Simulation summary

Compound & Space group & System & Theory & Lowest optical phonon at the zone centre (negative if imaginary) [cm⁻¹] \\
\hline
Ni1 Ru2 Y3 & P4/mmm & under biaxial strain of +1% in the (110) plane & HSE06 & 61.91 \\
V2NiSi2 & Immm & - & r²SCAN & 99.55 \\